DFT results

r2SCAN+rVV10 predicts that LiInSi2O6 pyroxene has a cell volume (Z = 4) of 446.0 Å³ and a volume per atom of 11.15 Å³. r²SCAN predicts that CaEr6Ir2Po2 in Imm2 has a conventional cell volume (22 atoms) of 601.9 Å³ and a volume per atom of 27.36 Å³. PET-OMAD-S (machine-learned potential) predicts that AuCu3-type LaSn3 has a unit cell volume (Z = 1) of 106.4 Å³. PET-OMat-S (machine-learned potential) predicts that Ti3Te4 in C2/m has a volume of the unit cell of 342.2 Å³, a number of atoms in the cell of 14 and a volume per atom of 24.44 Å³. r²SCAN gives ZnCu3O4 in Pm-3n a volume of the unit cell of 160.5 Å³ and a number of formula units Z of 2. HSE predicts that MgCd7O8 in P3m1 has a cell volume of 250.6 Å³ and a number of atoms in the cell of 16. PET-OMat-S (machine-learned potential) predicts that AuScTe2 in P-3m1 has a volume of the unit cell of 104.5 Å³ and a number of formula units Z of 1. r2SCAN+rVV10 gives KAsSe2 in Cc a unit cell volume (32 atoms) of 968.3 Å³.